Computed values

LiRhF6 (R-3); r2SCAN meta-GGA; B_0 22 GPa